DFT results

r2SCAN meta-GGA predicts that NiTeSe3 in No. 12 has a CIE 1976 lightness of 78, an a* coordinate in CIELAB color space of 0.00, a CIELAB b* of 2 and a chroma in the CIE L*a*b* colour space of 2. r2SCAN meta-GGA gives Sc3Ir2 intermetallic in No. 164 a CIE 1976 lightness of 78, an a* coordinate in CIELAB color space of -5, a CIELAB b* of 2 and a chroma in the CIE L*a*b* colour space of 5. r2SCAN meta-GGA predicts that Sr2Au2Al3 in C2/m has a CIE 1976 lightness of 78, an a* coordinate in CIELAB color space of 4, a CIELAB b* of 1 and a chroma in the CIE L*a*b* colour space of 4. r2SCAN meta-GGA gives La2IrPt3Al4 intermetallic in No. 115 a CIE 1976 lightness of 78, an a* coordinate in CIELAB color space of 0.00, a CIELAB b* of 3 and a chroma in the CIE L*a*b* colour space of 3. r2SCAN meta-GGA predicts that Pd5Au4In intermetallic in No. 123 has a CIE 1976 lightness of 82, an a* coordinate in CIELAB color space of 1, a CIELAB b* of 6 and a chroma in the CIE L*a*b* colour space of 7. r2SCAN meta-GGA predicts that Mg8ZnAl2 in Immm has a CIE 1976 lightness of 93, an a* coordinate in CIELAB color space of -1, a CIELAB b* of -1 and a chroma in the CIE L*a*b* colour space of 1. r2SCAN meta-GGA gives Y4Ru2Au intermetallic in No. 166 a CIE 1976 lightness of 79, an a* coordinate in CIELAB color space of 2, a CIELAB b* of 6 and a chroma in the CIE L*a*b* colour space of 6. r2SCAN meta-GGA predicts that yttrium zirconium arsenide (YZrAs2) in No. 166 has a CIE 1976 lightness of 66, an a* coordinate in CIELAB color space of -2, a CIELAB b* of -3 and a chroma in the CIE L*a*b* colour space of 4.